Formula; Symmetry; Functional; Result
CaSHBr; #186; r2SCAN+rVV10; cell volume (Z = 2) 194.6 Å³
BiRuSc2O6; #146; DFT (PBE); "volume of the unit cell (hexagonal axes) 383.5 Å³; number of atoms in the cell 30"
GaIn7NSb7; #8; DFT (r2SCAN); "volume of the conventional unit cell (32 atoms) 999.2 Å³; volume per atom 31.23 Å³"
MoNbTe4; #187; rev-vdW-DF2; "conventional cell volume 155.2 Å³; number of atoms in the cell 6; volume per atom 25.87 Å³"
delafossite CoPtO2; -; DFT (PBEsol); "conventional cell volume (hexagonal axes) 121.0 Å³; number of atoms in the cell 12"
Ga2CuPdCa; #119; PET-MAD-S 1.6 (machine-learned potential); "unit cell volume 182.3 Å³; number of atoms in the cell 10"
anti-La2O3-type Mg3Sb2; -; DFT (r2SCAN); "cell volume V 130.9 Å³; number of formula units Z 1; volume per atom 26.17 Å³"
HgCuAgSiS4; #82; DFT (PBEsol); unit cell volume (16 atoms) 322.1 Å³
Nb2Si; I4/mcm; DFT (PBEsol); "volume of the unit cell 191.5 Å³; number of atoms in the cell 12; volume per atom 15.96 Å³"
Hf3GeO8; #121; vdW-DF3-opt2; unit cell volume (24 atoms) 259.1 Å³
Ge3P4; #227; DFT (r2SCAN); "volume of the conventional unit cell 1079 Å³; number of atoms in the cell 56"
Zn2STe; P-4m2; r2SCAN-L; volume of the unit cell (4 atoms) 95.90 Å³